First-principles data

- LuZr<sub>3</sub> [P-6m2, No. 187]: DFT (r2SCAN) volume of the unit cell 98.28 Å³, number of formula units Z 1, volume per atom 24.57 Å³
- Cr<sub>2</sub>Tl [I4/mmm, No. 139]: hybrid DFT (HSE06) volume of the unit cell 88.18 Å³, number of formula units Z 2